tetragonal RuIr$_5$ in P4/mmm was studied in r²SCAN, where its interband imaginary permittivity ε″ at 0.5 eV equals 83, its interband imaginary permittivity ε″ at 0.75 eV equals 58, its interband imaginary permittivity ε″ at 1 eV equals 49, its interband imaginary permittivity ε″ at 1.25 eV equals 40, its interband imaginary permittivity ε″ at 1.5 eV equals 39 and its interband imaginary permittivity ε″ at 2 eV equals 37. Within r²SCAN, hexagonal ScCuGe in P$\bar{6}$2m is found to have a worst-axis resistivity scaling figure of merit ρ$_0$ × λ of 81.2 ×10⁻¹⁶ Ω m². Within r2SCAN, initial state alone, tetragonal ScCo$_2$Sn in P4/mmm (element: Sn) is found to have an average tin 3d5/2 XPS binding energy (initial-state estimate) of 484.45 eV and an initial-state ΔE$_B$ of Sn 3d5/2 (max − min over sites) of 0.09 eV. Sr2HfS4 in Pbam was studied in r2SCAN+rVV10, where its m$_e$* (DOS) equals 0.92 mₑ, its effective density of states in the conduction band at room temperature equals 2.2e+19 per cm³, its energy of the next conduction band above the lowest one equals 0.03 eV, its hole effective mass m$_h$* equals 0.82 mₑ, its density of states effective mass of holes equals 0.82 mₑ and its effective density of states in the valence band at room temperature equals 1.9e+19 per cm³. Within HSE06+SOC, CB electrons in orthorhombic SrZrO$_3$ in Imma is found to have a maximum S²σ/τ at room temperature of 8.4 ×10¹⁰ W/(m K² s), a maximum S²σ/τ at 600 K of 31 ×10¹⁰ W/(m K² s) and a maximum S²σ/τ at 900 K of 62 ×10¹⁰ W/(m K² s). Mg vacancy in Mg2Al4Si5O18 in Cccm (in the growth that favours it most) was studied in r2SCAN with HSE06 band edges (remark: further charges may be stable), where its E$_{form}$ at the VBM (q = +2) equals 6.44 eV, its E$_{form}$ at the VBM (q = -1) equals 5.93 eV and its E$_{form}$ at the VBM (q = -2) equals 9.01 eV. The (11-20) surface of HfTi3C2As2 in P3m1 (4.8 Å film) was studied in HSE (remark: doubtful: it includes the strain energy of another functional's geometry), where its surface energy per unit area equals 2.16 J/m2. tetragonal HfAu$_4$ in I4/m was studied in PET-OMat-S (machine-learned potential), where its lowest optical-branch frequency at the BZ center (negative for an imaginary mode) equals 68.53 cm^-1.